First-principles data

Y$_{2}$PdAs$_{2}$ [P6$_{3}$mc, No. 186] by DFT (r2SCAN) => Y 4d PDOS at E$_{F}$ (states/eV/Y atom) 0.23, Pd 4d PDOS at E$_{F}$ (states/eV/Pd atom) 0.062, As 4s PDOS at E$_{F}$ (states/eV/As atom) 0.001, As 4p PDOS at E$_{F}$ (states/eV/As atom) 0.051